| formula | symmetry | functional | remark | calculated absorption edge offset above E_g [eV] | absorption threshold for vertical transitions at α = 10 μm⁻¹ [eV] | direct absorption coefficient at 589 nm [per μm] | ideal solar cell efficiency for a 0.5 μm thick absorber with direct absorption only [%] |
|---|---|---|---|---|---|---|---|
| UTm3Tl3S8 | R-3m, #166 | r2SCAN+rVV10 shifted to the HSE06 gap | 4f levels left out | 0.02 | 4.26 | 1.1 | 15.3 |
| Sn2MnZnO6 | R3, #146 | r2SCAN+U shifted to the HSE06 gap | - | 1.19 | 4.46 | 0.00 | 6.2 |
| C36H36N2O3Zn | C2, #5 | r2SCAN+rVV10 shifted to the HSE06 gap | - | 0.00 | 2.75 | 0.00 | 6.9 |
| AgLuS2 | I41/amd, #141 | r2SCAN shifted to the HSE06 gap | - | 1.77 | 3.61 | 0.00 | 0.5 |
| TlSe-type InTlS2 | I4/mcm, #140 | r2SCAN+rVV10 shifted to the HSE06 gap | - | 1.38 | 3.18 | 0.090 | 5.6 |
| VO2 | P4/ncc | r2SCAN+U shifted to the HSE06 gap | - | 0.10 | 3.38 | 0.00 | 9.9 |
| Ta2LiNaSe4 | P-3m1, #164 | r2SCAN shifted to the HSE06 gap | - | 0.79 | 1.77 | 22 | 12.6 |
| Fe2AcCl8 | P-1, #2 | r2SCAN+U+rVV10 shifted to the HSE06 gap | - | 1.02 | 3.66 | 0.00 | 6.9 |